Computed values

Calculations on Na2CaCl4 [Imma] with r²SCAN yield a ΔHf of -2.4 eV per atom.
Calculations on the (101) surface plane of SrPdPb [Pnma] with r²SCAN yield a surface energy of 0.6 J m-2.
With HSE06, we obtain for ordered GeTe0.5Se0.5 [Pmc2_1] a computed minimum direct energy gap of 1.19 eV.
Calculations on Hg2NbCl7 [Cc] (temperature: 300, bands: hse06, carriers: holes, doping: 19) with derived from HSE06 and from r2SCAN's bands fitted to HSE06's (with spin-orbit coupling) yield a computed Eg^SOC of 2.58 eV.
Calculations on HfGe2 [Cmcm] with LDA yield a computed VBM–CBM gap of 0.0 eV. As measured, it has a band gap of 0 eV (a metal, no gap).
Calculations on Hg3Se2Cl2 [I2_13] with r²SCAN yield a density of 7.12 g/cm^3, an energy relative to competing phases of -56 meV atom⁻¹ and an atomization energy per atom of 1.86 eV per atom. Experiment gives it a density of 7.65 g/cm³ (cubic, X-ray density).
With r²SCAN, we obtain for AuCu3-type ScGa3 (remark: doubtful) a Fermi-surface average of vF of 6.367 10⁵ m/s.
Calculations on cadmium iodide [R-3m] with PBE+D3(BJ) yield a lowest zone-center optical phonon frequency (negative if imaginary) of 52.08 cm-1, an average κL at 300 K of 1.015 W/m·K, a lattice thermal conductivity perpendicular to the c axis at 300 K of 1.289 W/m·K and a directionally averaged lattice thermal conductivity at 300 K without isotope scattering of 1.016 W/m·K.
With r²SCAN, we obtain for LiYSe2 [Cm] a ΔHf of -1.9 eV per atom.
With HSE06, we obtain for K2BrClF2 [Cm] a computed VBM–CBM gap of 4.3 eV.
With PET-OMat-S (machine-learned potential), we obtain for MgInAlO4 [R3m] a lowest zone-center optical phonon frequency (negative if imaginary) of 117.7 cm-1, an average κL at 300 K of 17.93 W/m·K, a lattice thermal conductivity perpendicular to the c axis at 300 K of 21.58 W/m·K, a lattice thermal conductivity in the c direction at 300 K of 10.65 W/m·K and a directionally averaged lattice thermal conductivity at 300 K without isotope scattering of 18.05 W/m·K.
With r²SCAN, we obtain for B32 lithium aluminide a λep of 0.221 and a mean free path le of conduction electrons at 300 K of 15.57 nm.
Calculations on ScAlC [Cmcm] with anisotropic Eliashberg theory in PBEsol yield an anisotropic Eliashberg Tc of 0.0 K.
With r²SCAN, we obtain for Na2SrTa2O7 [I4/mmm] (remark: without LO-TO splitting) a highest phonon wavenumber at q = 0 (without LO–TO splitting) of 852 cm-1.
With PET-OMAD, anharmonic (SCPH), static frequency at 300 K (on a structure that the potential relaxed and DFT didn't), we obtain for LiSbTe2 [R-3m] (temperature: 300) a lowest static optical phonon frequency at Γ (SCPH, ML potential, 300 K) of 57 cm-1.
With r²SCAN, we obtain for Gd2Ta3CN4 [P6_3/mmc] a maximum local magnetic moment of 6.87 Bohr magnetons, a saturation magnetic polarisation Js of 0.00 T, an absolute spin polarisation at the Fermi level of 0.0 % and a ferromagnetic stabilization energy relative to the lowest competing magnetic order of -2 meV per magnetic atom.
With a test of r2SCAN's magnetic order (no splitting calculated), we obtain for sodium vanadyl phosphate [Cc] a mean AM spin splitting at the HSE06 level of 0.000 eV.
With PBEsol, we obtain for BaIn3Al [I4mm] an average volume per atom of 27 Å3/atom.
With PBEsol, we obtain for zinc-blende aluminum phosphide (pressurized to 8 GPa) an average volume per atom of 19 Å3/atom.
Calculations on SrMn2H6 [I4_1md] (transition: Curie) with PBE force theorem, Monte Carlo yield a Curie temperature from the magnetic force theorem of 700 K.
Calculations on 3C-SiC [F-43m] (+2% uniaxial strain along [110], other dimensions held) with rSCAN yield a directional harmonic mean hole mass ⟨1/mh*⟩⁻¹ of 0.463 m0. When unstrained SiC (3C, F-43m) is measured, the hole mass is 0.45 m_e.
With PBEsol, we obtain for B19 AuCd a bulk modulus K of 118 GPa.
Calculations on NbTaVC2 [R3m] with PET-OMAD-S (machine-learned potential) yield a lowest zone-center optical phonon frequency (negative if imaginary) of 101.0 cm-1.
With an independent-particle absorption spectrum (r2SCAN+rVV10, shifted to HSE06's gap), we obtain for cotunnite-type thorium disulfide an absorption onset (α = 1 μm⁻¹) of 2.68 eV, an ion-clamped dielectric constant within the independent-particle approximation (IPA) of 8.14, a difference in optical absorption threshold between polarizations of 0.30 eV and a computed absorption onset offset E_onset − Eg of 0.92 eV.